Crystal	Symmetry	Theory	Result
Ca₂CuFeO₆	R-3, #148	r2SCAN+U	unit cell volume (hexagonal axes, 30 atoms) 315.6 Å³
Ir₃Fe₃Pt	Cmcm, #63	MACE-MPA-0 (machine-learned potential)	volume of the conventional unit cell (28 atoms) 387.0 Å³
Pd₃Ge₂O₅	Cmmm, #65	r²SCAN	unit-cell volume (20 atoms) 247.6 Å³; volume per atom 12.38 Å³
Be₃ZnSe₄	Amm2, #38	vdW-DF2	conventional cell volume 320.5 Å³; number of atoms in the cell 16
Ti₂₄S₂₅	C2, #5	r²SCAN	unit cell volume 1490 Å³; number of formula units Z 2
SnSiGe2	I-42d	PET-OMAD-S (machine-learned potential)	conventional cell volume 392.4 Å³; number of formula units Z 4
BaSiTe₃	P-1, #2	PET-OMAD-S (machine-learned potential)	unit cell volume (Z = 2) 348.8 Å³
Ti₈Sn	I4/mmm, #139	r²SCAN	unit cell volume 317.9 Å³; number of formula units Z 2; volume per atom 17.66 Å³
Cu₃In₂Ge	P6/mmm, #191	r²SCAN	conventional cell volume 105.3 Å³; number of formula units Z 1; volume per atom 17.55 Å³
Ca6MgO7	R-3m	r²SCAN	cell volume (hexagonal axes) 549.8 Å³; number of formula units Z 3
Ti₅C₂N₃	Immm, #71	GFN1-xTB (tight binding)	unit cell volume 189.2 Å³; number of atoms in the cell 20
C₃₄H₂₄Cl₂O₆	P-1, #2	r2SCAN+rVV10	volume of the conventional unit cell (Z = 1) 641.5 Å³